Calculated properties

trigonal As3 B4 S4 (P-3, no. 147); r2SCAN+rVV10; unit cell volume (Z = 4): 771.8 Å³; volume per atom: 17.54 Å³
ScAlO3 perovskite (Pnma); B3LYP; unit cell volume: 189.0 Å³; number of formula units Z: 4